{"compound": "orthorhombic Pb3SSn2Te4", "space_group": "Imm2, no. 44", "method": "r2SCAN", "cell volume V (Z = 2) [Å³]": 652.9}
{"compound": "hexagonal F5P", "space_group": "P63/mmc, no. 194", "method": "SevenNet-l3i5+D3(BJ) (machine-learned potential)", "cell volume V [Å³]": 164.7, "number of formula units Z": 2}
{"compound": "trigonal MgS", "space_group": "P3m1, no. 156", "method": "r2SCAN", "cell volume V (16 atoms) [Å³]": 363.0}
{"compound": "tetragonal Be3Fe6Ga2Si5", "space_group": "P4/mmm, no. 123", "method": "PBEsol", "cell volume V (Z = 1) [Å³]": 167.5, "volume per atom [Å³]": 10.47}
{"compound": "monoclinic CoCu6Ni3Pt2", "space_group": "Cm, no. 8", "method": "r2SCAN", "cell volume V [Å³]": 288.4, "number of formula units Z": 2}
{"compound": "PdPb2", "space_group": "I4/mcm", "method": "HSEsol", "cell volume V (12 atoms) [Å³]": 271.3}
{"compound": "TlMnPdCl6", "space_group": "P1", "method": "r2SCAN+U+rVV10", "cell volume V (Z = 1) [Å³]": 241.7}
{"compound": "rhombohedral CSi3", "space_group": "R3m, no. 160", "method": "PET-OMAD-S (machine-learned potential)", "cell volume V (hexagonal axes) [Å³]": 174.5, "number of formula units Z": 3}
{"compound": "tetragonal Au2PtSc", "space_group": "I-4m2, no. 119", "method": "r2SCAN", "cell volume V [Å³]": 136.2, "number of atoms in the cell": 8, "volume per atom [Å³]": 17.02}
{"compound": "cubic F8Na6Pd", "space_group": "Fm-3m, no. 225", "method": "r2SCAN", "cell volume V [Å³]": 789.6, "number of formula units Z": 4}
{"compound": "ScHfGe2N5", "space_group": "P-1", "method": "r2SCAN", "cell volume V [Å³]": 222.1, "number of atoms in the cell": 18}
{"compound": "orthorhombic S3SeSnV", "space_group": "Ima2, no. 46", "method": "PET-OMat-S (machine-learned potential)", "cell volume V [Å³]": 556.0, "number of atoms in the cell": 24}
{"compound": "monoclinic ordered PbS0.25Se0.375Te0.375", "space_group": "Pm, no. 6", "method": "PBEsol", "cell volume V (16 atoms) [Å³]": 583.0}
{"compound": "Mg3Pd2Ga9", "space_group": "Immm", "method": "r2SCAN+rVV10", "cell volume V [Å³]": 471.5, "number of atoms in the cell": 28}
{"compound": "orthorhombic IrTiZr", "space_group": "Imma, no. 74", "method": "PBEsol", "cell volume V (Z = 4) [Å³]": 204.8}
{"compound": "monoclinic Al3AsGa3N5", "space_group": "Cm, no. 8", "method": "PBEsol", "cell volume V [Å³]": 301.3, "number of atoms in the cell": 24}
{"compound": "hexagonal Pd2Te", "space_group": "P63/mmc, no. 194", "method": "optPBE-vdW", "cell volume V (6 atoms) [Å³]": 121.6}
{"compound": "orthorhombic FSSm", "space_group": "Cmme, no. 67", "method": "r2SCAN+rVV10", "cell volume V [Å³]": 274.1, "number of formula units Z": 4, "volume per atom [Å³]": 22.84}
{"compound": "NaSrSb", "space_group": "F-43m", "method": "PBEsol", "cell volume V (Z = 4) [Å³]": 433.4, "volume per atom [Å³]": 36.11}
{"compound": "Tl2SeO3", "space_group": "C2/m", "method": "r2SCAN+rVV10", "cell volume V [Å³]": 486.0, "number of formula units Z": 4}
{"compound": "monoclinic Cl5HMo2O", "space_group": "Pm, no. 6", "method": "r2SCAN+rVV10", "cell volume V (9 atoms) [Å³]": 186.6}
{"compound": "trigonal MnNiO3", "space_group": "P-31c, no. 163", "method": "r2SCAN+U", "cell volume V [Å³]": 190.8, "number of formula units Z": 4}
{"compound": "CO2-III", "method": "PBEsol+D3", "cell volume V [Å³]": 157.6, "number of atoms in the cell": 12}
{"compound": "hexagonal CeHSb", "space_group": "P63/mmc, no. 194", "method": "r2SCAN+rVV10", "cell volume V [Å³]": 120.7, "number of atoms in the cell": 6}
{"compound": "monoclinic O4WZn", "space_group": "C2/c, no. 15", "method": "rVV10", "cell volume V [Å³]": 297.4, "number of atoms in the cell": 24}
{"compound": "C10H4Cl2N2S", "space_group": "P-1", "method": "PET-MAD-S 1.6+D3(BJ) (machine-learned potential)", "cell volume V [Å³]": 482.1, "number of formula units Z": 2, "volume per atom [Å³]": 12.69}
{"compound": "cubic CaHgNi4", "space_group": "F-43m, no. 216", "method": "r2SCAN", "remark": "doubtful: the cells may be in different spin or electronic states, so their differences needn't come from the stated change", "cell volume V (Z = 4) [Å³]": 340.5}
{"compound": "cubic Al2CoFe", "space_group": "Fm-3m, no. 225", "method": "LDA", "cell volume V [Å³]": 176.8, "number of formula units Z": 4}
{"compound": "orthorhombic AlCu4Y", "space_group": "Cmmm, no. 65", "method": "r2SCAN", "cell volume V [Å³]": 180.8, "number of atoms in the cell": 12}
{"compound": "rhombohedral BiFeMnO6Sc", "space_group": "R3, no. 146", "method": "PBEsol", "cell volume V (hexagonal axes) [Å³]": 328.5, "number of atoms in the cell": 30, "volume per atom [Å³]": 10.95}
{"compound": "cubic PuZn2", "space_group": "Fd-3m, no. 227", "method": "mBEEF", "cell volume V (24 atoms) [Å³]": 448.3}
{"compound": "Nb2CS2", "space_group": "R-3m", "method": "r2SCAN+rVV10", "cell volume V (hexagonal axes, 15 atoms) [Å³]": 238.4}